Calculated properties

[vdW-DF2] Au5Sb (R32, #155): unit cell volume (hexagonal axes) = 391.7 Å³, number of atoms in the cell = 18
[N12] ZnMgSi2P4 (I-4, #82): unit cell volume = 307.1 Å³, number of formula units Z = 2